1. Sr₂Pt₄Ge₃As (P4̄m2, No. 115): r2SCAN meta-GGA formation energy per atom -0.85 eV per atom
2. FeGaGe (Fddd, No. 70): r2SCAN meta-GGA μ_Fe 2.09 Bohr magnetons, μ_Ge -0.05 Bohr magnetons
3. CeSbN (P4/nmm, No. 129): r2SCAN meta-GGA 5p orbital population per Sb atom (occupied states) 3.3, antimony 5p band centre (filled states only, Fermi level at zero) -2.96 eV, 2p orbital population per N atom (occupied states) 3.7, nitrogen 2p band centre (filled states only, Fermi level at zero) -3.05 eV
4. K₂Sn₂O₃ (P4₂/nnm, No. 134): r²SCAN+rVV10 net spin moment 0.00 μB/atom
5. amorphous Si₀.₇Ba₀.₂La₀.₁O₁.₃₆N₀.₂₆: r²SCAN+rVV10 (remark: a learned potential made the glass) density 3.759 g/cm3, E-modulus 78.3 GPa, average coordination number of the cations 5.01, mean nearest-neighbour bond distance 2.133 Å, E_form -2.84 eV per atom
6. MnRh₄ZnGa₂ (P4/mmm, No. 123): r²SCAN + SOC orbital moment μ_L of Rh for b-axis magnetisation -0.007 Bohr magnetons, orbital moment of Rh for c-axis magnetisation -0.004 Bohr magnetons
7. Y₂SiO₄(CO₃) (P1̄, No. 2): r2SCAN meta-GGA 45 component of the elastic stiffness tensor in Voigt notation 12.4 GPa, 46 component of the elastic stiffness tensor in Voigt notation 5.8 GPa, 56 component of the elastic stiffness tensor in Voigt notation 1.8 GPa
8. CeRhZn (Pnma, No. 62): r2SCAN meta-GGA electronic DOS at the Fermi energy 0.91 per eV per atom
9. ScInS2 (R-3m): MACE-MPA-0+D3(BJ) (machine-learned potential) lowest q = 0 optical phonon frequency ν_opt (minus sign if imaginary) 51.89 cm^-1
10. Ir₂Zn₂Ga (P4/mbm, No. 127): r2SCAN meta-GGA 4p orbital population per Ga atom (occupied states) 2.4, gallium 4p band centre (filled states only, Fermi level at zero) -4.62 eV
11. Cu₂In (C2/c, No. 15), (010) plane strained biaxially by +2.4%, remaining dimensions unchanged: DFT (PBEsol) lowest q = 0 optical phonon frequency ν_opt (minus sign if imaginary) 35.54 cm^-1
12. MgHg₂Zn₂Se₅ (I4̄m2, No. 119): r2SCAN meta-GGA lowest q = 0 optical phonon frequency ν_opt (minus sign if imaginary) 12.21 cm^-1
13. FeCo₅Al₄ (P4/mmm, No. 123), 10 GPa: EAM (force field) average volume per atom 12.0 Å3/atom
14. cristobalite-type BPO₄, temperature: 300 K: r2SCAN meta-GGA phonon thermal conductivity in the a direction inside one 100 nm grain 32 W/m·K, lattice thermal conductivity along the b axis within a single 100 nm grain 32 W/m·K, lattice thermal conductivity κ_L of an individual 100 nm crystallite along the c axis 26 W/m·K
15. Cd₂Ge₃O₈ (C2/m, No. 12): r2SCAN meta-GGA 11 component of the elastic stiffness tensor in Voigt notation 248 GPa, 12 component of the elastic stiffness tensor in Voigt notation 80.1 GPa, 13 component of the elastic stiffness tensor in Voigt notation 126 GPa, 22 component of the elastic stiffness tensor in Voigt notation 299 GPa, 23 component of the elastic stiffness tensor in Voigt notation 136 GPa, 33 component of the elastic stiffness tensor in Voigt notation 275 GPa
16. Ba₅Ti₂N₆ (P1̄, No. 2), temperature: 300 K: r2SCAN meta-GGA median mean free path of heat carriers 19 nm, v_median of heat-carrying phonons 2.1 km s⁻¹, median relaxation time τ of the heat carriers 8.4 ps
17. La₂Mg₂Sb₂N (I4/mmm, No. 139): r2SCAN meta-GGA 11 component of the elastic stiffness tensor in Voigt notation 110 GPa, 12 component of the elastic stiffness tensor in Voigt notation 58.1 GPa, 13 component of the elastic stiffness tensor in Voigt notation 24.3 GPa, 33 component of the elastic stiffness tensor in Voigt notation 135 GPa, 44 component of the elastic stiffness tensor in Voigt notation 28.0 GPa, 66 component of the elastic stiffness tensor in Voigt notation 86.7 GPa
18. Y4FeBi (C2/c): r2SCAN meta-GGA density of states at the Fermi level with spin-orbit coupling 0.49 per eV per atom
19. LaCu3Co4O12 (Im-3): HSE06 hybrid DFT computed bandgap energy 2.13 eV
20. NbMoSe4 (R3m), 2 + 2 superlattice: r²SCAN+D3(BJ) electronic density of states near the Fermi level (within about 0.4 eV) 0.378 states/eV per atom
21. URhAl (P6̄2m, No. 189): r2SCAN meta-GGA density 10.8 g/cm3
22. RbHgAuSe₂ (P2/c, No. 13): r²SCAN+rVV10 m_e* 0.37 m0
23. AgBi₅Te₈ (F4̄3m, No. 216): r²SCAN shifted to the HSE06 gap + SOC refractive index in the long-wavelength limit 4.38, clamped-ion dielectric permittivity ε(∞) 19.1, refractive index at a wavelength of 589 nm 4.39, direct optical absorption onset E_onset at 1 μm⁻¹ 0.84 eV, computed absorption onset relative to the band gap 0.16 eV, direct optical absorption onset E_onset at 10 μm⁻¹ 1.15 eV
24. Tl₅MnCl₈ (Cmmm, No. 65): HSE06 hybrid DFT computed direct gap E_g^dir 0.92 eV, computed E_g (with SOC) 0.92 eV
25. Ti5Ta2Mo5 (C2/m): r2SCAN meta-GGA formation energy per atom -0.06 eV per atom
26. Na₂CuSb₂ (C2/m, No. 12): r²SCAN+rVV10 mean atoms-in-molecules (AIM) charge on Na 0.82 e, mean atoms-in-molecules (AIM) charge on Cu -0.14 e, mean atoms-in-molecules (AIM) charge on Sb -0.75 e
27. TiO₂(101) (I4₁/amd)/CaNb₂O₆(100) interface: r²SCAN+rVV10 with HSE06 band edges valence-band edge of TiO₂ above that of CaNb₂O₆ -2.63 eV, conduction-band edge of TiO₂ above that of CaNb₂O₆ -4.32 eV
28. Na₂BiSbSe₄ (C2, No. 5), (001) face: r2SCAN meta-GGA γ_surf 0.23 J/m²
29. Y₄AuCSb (Cmcm, No. 63): r2SCAN meta-GGA average volume per atom 24.9 Å3/atom
30. Co₇Ni (Fm3̄m, No. 225), (100) face, terminated by 4 Co over Co₃Ni and, on the other side, terminated by Co₃Ni over 4 Co: r2SCAN meta-GGA average surface energy of the two slab faces 2.49 J/m², half the trace of the mean surface stress tensor (tensile positive) 1.9 N/m
31. Tl₄GeSe₄ (C2/c, No. 15): r²SCAN+rVV10 electron effective mass along [010] 0.31 m0, electron effective mass m_e* at 18° from the (001) normal 0.34 m0, electron effective mass at 18° from the a axis 0.97 m0
32. Sc3HfZr (C2/m): r2SCAN meta-GGA interband part of Im ε(ω) at a photon energy of 0.5 eV 65, interband part of Im ε(ω) at a photon energy of 0.75 eV 42, interband part of Im ε(ω) at a photon energy of 1 eV 29, interband part of Im ε(ω) at a photon energy of 1.25 eV 27, interband part of Im ε(ω) at a photon energy of 1.5 eV 24, interband part of Im ε(ω) at a photon energy of 2 eV 21